Simulation summary

[DFT-r2SCAN] cubic niobium aluminum carbide (Nb3Al2C) in P4132, oxygen in an interstitial position: O binding energy (one added atom) = 2.05 eV, effective volume of one added oxygen atom = 8.5 Å3, difference in total cell magnetic moment (with minus without one interstitial O atom) = 0.00 μ_B
[DFT-r2SCAN] Hf2Sn in P63/mmc, interstitial O: O binding energy (one added atom) = 3.33 eV, effective volume of one added oxygen atom = 13.9 Å3, difference in total cell magnetic moment (with minus without one interstitial O atom) = 0.00 μ_B
[DFT-r2SCAN] Ti11MoSn6 in P-31m, interstitial O: O binding energy (one added atom) = 3.73 eV, effective volume of one added oxygen atom = 16.7 Å3, difference in total cell magnetic moment (with minus without one interstitial O atom) = 1.76 μ_B